Calculations on RuCu2Al3 [P4/mmm] with r2SCAN meta-GGA yield an unscreened plasma frequency of 5.56 eV, an rms electron group velocity at E_F of 9.66 ×10⁵ m/s, a ρλ of 15.9 ×10⁻¹⁶ Ω m², a smallest principal plasma frequency of 4.30 eV, a highest plasma frequency ω_p in any direction of 6.09 eV and a product of resistivity and electron mean free path along the most favourable axis of 13.6 ×10⁻¹⁶ Ω m².
Calculations on Mg2CuSn [P2_1/m, #11] with r2SCAN meta-GGA yield an unscreened plasma frequency of 5.31 eV, an rms electron group velocity at E_F of 8.73 ×10⁵ m/s, a ρλ of 16.3 ×10⁻¹⁶ Ω m², a smallest principal plasma frequency of 3.60 eV, a highest plasma frequency ω_p in any direction of 6.02 eV and a product of resistivity and electron mean free path along the most favourable axis of 12.9 ×10⁻¹⁶ Ω m².
With r2SCAN meta-GGA, we obtain for MoRh2Zn2 [Cmmm] an unscreened plasma frequency of 5.56 eV, an rms electron group velocity at E_F of 6.04 ×10⁵ m/s, a ρλ of 10.1 ×10⁻¹⁶ Ω m², a smallest principal plasma frequency of 5.10 eV, a highest plasma frequency ω_p in any direction of 5.92 eV and a product of resistivity and electron mean free path along the most favourable axis of 8.90 ×10⁻¹⁶ Ω m².
Calculations on V3FeAs4 [Pm, #6] with r2SCAN meta-GGA yield an unscreened plasma frequency of 0.80 eV, an rms electron group velocity at E_F of 1.17 ×10⁵ m/s, a ρλ of 98.1 ×10⁻¹⁶ Ω m², a smallest principal plasma frequency of 0.72 eV, a highest plasma frequency ω_p in any direction of 0.93 eV and a product of resistivity and electron mean free path along the most favourable axis of 76.8 ×10⁻¹⁶ Ω m².
Calculations on GdFeSi [P4/nmm, #129] with r2SCAN meta-GGA yield an unscreened plasma frequency of 3.27 eV, an rms electron group velocity at E_F of 3.98 ×10⁵ m/s, a ρλ of 19.1 ×10⁻¹⁶ Ω m², a smallest principal plasma frequency of 2.36 eV, a highest plasma frequency ω_p in any direction of 3.64 eV and a product of resistivity and electron mean free path along the most favourable axis of 15.6 ×10⁻¹⁶ Ω m².
With r²SCAN+rVV10, we obtain for La2NiSe [Cmcm] an unscreened plasma frequency of 2.51 eV, an rms electron group velocity at E_F of 3.22 ×10⁵ m/s, a ρλ of 26.8 ×10⁻¹⁶ Ω m², a smallest principal plasma frequency of 1.35 eV, a highest plasma frequency ω_p in any direction of 3.22 eV and a product of resistivity and electron mean free path along the most favourable axis of 16.5 ×10⁻¹⁶ Ω m².
Calculations on AcCd5 [P6/mmm, #191] with r2SCAN meta-GGA yield an unscreened plasma frequency of 4.30 eV, an rms electron group velocity at E_F of 7.00 ×10⁵ m/s, a ρλ of 19.7 ×10⁻¹⁶ Ω m², a smallest principal plasma frequency of 4.01 eV, a highest plasma frequency ω_p in any direction of 4.82 eV and a product of resistivity and electron mean free path along the most favourable axis of 16.4 ×10⁻¹⁶ Ω m².
Calculations on In2GaF8 [C2/m, #12] with r2SCAN meta-GGA yield an unscreened plasma frequency of 2.64 eV, an rms electron group velocity at E_F of 6.01 ×10⁵ m/s, a ρλ of 43.6 ×10⁻¹⁶ Ω m², a smallest principal plasma frequency of 2.05 eV, a highest plasma frequency ω_p in any direction of 3.38 eV and a product of resistivity and electron mean free path along the most favourable axis of 27.9 ×10⁻¹⁶ Ω m².
With r2SCAN meta-GGA, we obtain for Au5In2Ge2 [C2/m, #12] an unscreened plasma frequency of 5.44 eV, an rms electron group velocity at E_F of 8.36 ×10⁵ m/s, a ρλ of 14.9 ×10⁻¹⁶ Ω m², a smallest principal plasma frequency of 4.76 eV, a highest plasma frequency ω_p in any direction of 6.12 eV and a product of resistivity and electron mean free path along the most favourable axis of 11.9 ×10⁻¹⁶ Ω m².
Calculations on ScAgBi2 [P4/mmm, #123] with r2SCAN meta-GGA yield an unscreened plasma frequency of 6.36 eV, an rms electron group velocity at E_F of 8.37 ×10⁵ m/s, a ρλ of 11.3 ×10⁻¹⁶ Ω m², a smallest principal plasma frequency of 5.05 eV, a highest plasma frequency ω_p in any direction of 6.93 eV and a product of resistivity and electron mean free path along the most favourable axis of 9.91 ×10⁻¹⁶ Ω m².
Calculations on Au3Sb [Cmcm, #63] with r2SCAN meta-GGA yield an unscreened plasma frequency of 5.55 eV, an rms electron group velocity at E_F of 8.95 ×10⁵ m/s, a ρλ of 14.9 ×10⁻¹⁶ Ω m², a smallest principal plasma frequency of 5.13 eV, a highest plasma frequency ω_p in any direction of 6.04 eV and a product of resistivity and electron mean free path along the most favourable axis of 12.8 ×10⁻¹⁶ Ω m².
With r2SCAN meta-GGA, we obtain for Ca2Mg3Zn3Ge3 [P-62m] an unscreened plasma frequency of 2.77 eV, an rms electron group velocity at E_F of 5.10 ×10⁵ m/s, a ρλ of 34.8 ×10⁻¹⁶ Ω m², a smallest principal plasma frequency of 2.14 eV, a highest plasma frequency ω_p in any direction of 3.74 eV and a product of resistivity and electron mean free path along the most favourable axis of 20.4 ×10⁻¹⁶ Ω m².
With r2SCAN meta-GGA, we obtain for La8Sn5As [I-4, #82] an unscreened plasma frequency of 1.25 eV, an rms electron group velocity at E_F of 1.43 ×10⁵ m/s, a ρλ of 49.8 ×10⁻¹⁶ Ω m², a smallest principal plasma frequency of 0.99 eV, a highest plasma frequency ω_p in any direction of 1.37 eV and a product of resistivity and electron mean free path along the most favourable axis of 42.9 ×10⁻¹⁶ Ω m².
Calculations on La3SnC [Pm-3m, #221] with r2SCAN meta-GGA yield an unscreened plasma frequency of 2.97 eV, an rms electron group velocity at E_F of 4.46 ×10⁵ m/s and a ρλ of 24.8 ×10⁻¹⁶ Ω m².
With r2SCAN meta-GGA, we obtain for Y3Mg3Pt2Cu [P-62m, #189] an unscreened plasma frequency of 3.75 eV, an rms electron group velocity at E_F of 3.96 ×10⁵ m/s, a ρλ of 15.3 ×10⁻¹⁶ Ω m², a smallest principal plasma frequency of 2.96 eV, a highest plasma frequency ω_p in any direction of 4.98 eV and a product of resistivity and electron mean free path along the most favourable axis of 8.62 ×10⁻¹⁶ Ω m².
Calculations on MgZrPt6 [P4/mmm, #123] with r2SCAN meta-GGA yield an unscreened plasma frequency of 4.45 eV, an rms electron group velocity at E_F of 4.12 ×10⁵ m/s, a ρλ of 11.6 ×10⁻¹⁶ Ω m², a smallest principal plasma frequency of 3.91 eV, a highest plasma frequency ω_p in any direction of 4.69 eV and a product of resistivity and electron mean free path along the most favourable axis of 10.7 ×10⁻¹⁶ Ω m².
With r2SCAN meta-GGA, we obtain for V3Mn [Cmcm] an unscreened plasma frequency of 5.62 eV, an rms electron group velocity at E_F of 4.17 ×10⁵ m/s, a ρλ of 6.90 ×10⁻¹⁶ Ω m², a smallest principal plasma frequency of 5.44 eV, a highest plasma frequency ω_p in any direction of 5.88 eV and a product of resistivity and electron mean free path along the most favourable axis of 6.05 ×10⁻¹⁶ Ω m².
With r²SCAN+rVV10, we obtain for Cm2AsSe [R-3m, #166] an unscreened plasma frequency of 3.84 eV, an rms electron group velocity at E_F of 5.98 ×10⁵ m/s, a ρλ of 20.9 ×10⁻¹⁶ Ω m², a smallest principal plasma frequency of 3.70 eV, a highest plasma frequency ω_p in any direction of 4.09 eV and a product of resistivity and electron mean free path along the most favourable axis of 18.6 ×10⁻¹⁶ Ω m².
With r2SCAN meta-GGA, we obtain for Sc3AlC4 [Immm] an unscreened plasma frequency of 3.24 eV, an rms electron group velocity at E_F of 4.67 ×10⁵ m/s, a ρλ of 23.0 ×10⁻¹⁶ Ω m², a smallest principal plasma frequency of 3.01 eV, a highest plasma frequency ω_p in any direction of 3.60 eV and a product of resistivity and electron mean free path along the most favourable axis of 19.4 ×10⁻¹⁶ Ω m².
With r2SCAN meta-GGA, we obtain for CrGeAsO [Pmc2_1, #26] an unscreened plasma frequency of 4.67 eV, an rms electron group velocity at E_F of 6.53 ×10⁵ m/s, a ρλ of 17.3 ×10⁻¹⁶ Ω m², a smallest principal plasma frequency of 0.98 eV, a highest plasma frequency ω_p in any direction of 7.86 eV and a product of resistivity and electron mean free path along the most favourable axis of 6.57 ×10⁻¹⁶ Ω m².
Calculations on YVGe3 [P6_3/mmc, #194] with r2SCAN meta-GGA yield an unscreened plasma frequency of 0.90 eV, an rms electron group velocity at E_F of 1.94 ×10⁵ m/s, a ρλ of 134 ×10⁻¹⁶ Ω m², a smallest principal plasma frequency of 0.62 eV, a highest plasma frequency ω_p in any direction of 1.00 eV and a product of resistivity and electron mean free path along the most favourable axis of 113 ×10⁻¹⁶ Ω m².
With r2SCAN meta-GGA, we obtain for shandite (Ni3Pb2S2) an unscreened plasma frequency of 2.07 eV, an rms electron group velocity at E_F of 2.38 ×10⁵ m/s, a ρλ of 34.4 ×10⁻¹⁶ Ω m², a smallest principal plasma frequency of 1.93 eV, a highest plasma frequency ω_p in any direction of 2.13 eV and a product of resistivity and electron mean free path along the most favourable axis of 31.7 ×10⁻¹⁶ Ω m².
With r2SCAN meta-GGA, we obtain for ZrTi4Se8 [R-3m] an unscreened plasma frequency of 2.30 eV, an rms electron group velocity at E_F of 3.06 ×10⁵ m/s, a ρλ of 32.5 ×10⁻¹⁶ Ω m², a smallest principal plasma frequency of 1.64 eV, a highest plasma frequency ω_p in any direction of 2.57 eV and a product of resistivity and electron mean free path along the most favourable axis of 26.5 ×10⁻¹⁶ Ω m².
Calculations on La2Ir4GaP3 [P-4m2] with r2SCAN meta-GGA yield an unscreened plasma frequency of 3.39 eV, an rms electron group velocity at E_F of 3.72 ×10⁵ m/s, a ρλ of 17.1 ×10⁻¹⁶ Ω m², a smallest principal plasma frequency of 2.16 eV, a highest plasma frequency ω_p in any direction of 3.86 eV and a product of resistivity and electron mean free path along the most favourable axis of 13.4 ×10⁻¹⁶ Ω m².